Compound & Space group & System & Theory & Remark & Result & observed \\
\hline
tetragonal Zr$_{2}$PdBe$_{2}$ & P4/mbm & - & DFT (r2SCAN) & - & 400–700 nm absorption cross section per volume of a sphere in water in the small-particle limit 17 μm²/μm³; 700–1350 nm absorption cross section per volume of a sphere in water in the small-particle limit 5.1 μm²/μm³ & - \\
Bi2S3 & R-3c & +0.8% uniaxial strain along [0001] & DFT (r2SCAN) & - & theoretical bandgap energy 1.24 eV & unstrained Bi2S3 (Pnma): band gap = 1.3 eV (direct) \\
monoclinic Cu$_{2}$GaAlSe$_{2}$S$_{2}$ & C2 & Mg replacing Ga (Mg$_\text{Ga}$) & r2SCAN with HSE06 band edges & - & (0/1−) CTL above the VBM 0.10 eV; (0/1−) CTL below the CBM 2.07 eV & - \\
orthorhombic Cs$_{2}$Te$_{2}$ & Pbam & - & r2SCAN+rVV10 & - & Cs-projected ⟨ω$_{ph}$⟩ 58 cm⁻¹; Te-projected ⟨ω$_{ph}$⟩ 78 cm⁻¹ & - \\
cubic MgTiIrGa & F$\bar{4}$3m & - & DFT (r2SCAN) & - & Mg-projected ⟨ω$_{ph}$⟩ 285 cm⁻¹; Ti-projected ⟨ω$_{ph}$⟩ 254 cm⁻¹; Ir-projected ⟨ω$_{ph}$⟩ 114 cm⁻¹; Ga-projected ⟨ω$_{ph}$⟩ 171 cm⁻¹ & - \\
orthorhombic Ca$_{4}$ZnSi$_{7}$ & Fmm2 & - & DFT (r2SCAN) & - & magnetic moment per atom 0.00 Bohr magnetons per atom & - \\
beta-Ge3N4 & P63/m & Ce on Ge's site & r2SCAN with HSE06 band edges & - & number of unpaired electrons in the +3 charge state 1; number of unpaired electrons in the +2 charge state 0.00; number of unpaired electrons in the +1 charge state 1; number of unpaired electrons in the 0 charge state 0.00; number of unpaired electrons in the -1 charge state 1 & - \\
orthorhombic Al$_{2}$SnO$_{4}$ & Ama2 & - & hybrid DFT (HSE06) & - & theoretical direct band gap 4.73 eV & - \\
tetragonal ScTiCu$_{4}$GaAl & P4/mmm & - & DFT (r2SCAN) & - & free-carrier plasma energy without interband screening 4.33 eV; lowest volume plasmon energy E$_{p}$ 14.99 eV; solar energy absorption of an opaque layer 50 %; T$_{vis}$ of a 10 nm film 38 %; bandwidth of hyperbolic dispersion 0.00 eV; mean imaginary part of the interband dielectric function from 800 to 2500 nm 22 & - \\
trigonal FeCo$_{3}$Ga$_{2}$ & P$\bar{3}$m1 & - & DFT (r2SCAN) & - & principal EFG component V$_{zz}$ at the Fe site -0.14 ×10²¹ V/m²; EFG asymmetry (Fe) 0.00 & - \\
tetragonal La$_{2}$MgZn & P4/mmm & - & DFT (r2SCAN) & - & modulus of elasticity in shear 21.6 GPa; Young's modulus of elasticity 55.1 GPa; Poisson's ratio 0.27; D$_{calc}$ 5.29 g/cc; hydrostatic bulk modulus 40.2 GPa; Ranganathan–Ostoja-Starzewski anisotropy index 2.1 & - \\
ScNi3 & P41212 & - & DFT (r2SCAN) & metallic, and in good metals electrons carry most of the heat & Debye sound velocity 3.51 km/s; maximum sound velocity over all directions 6.14 km/s; minimum sound velocity over all directions 2.83 km/s; polycrystalline specific acoustic impedance ρv_L 43.0 MRayl; Cahill minimum thermal conductivity κ$_{min}$ at room temperature 1.07 W/mK & - \\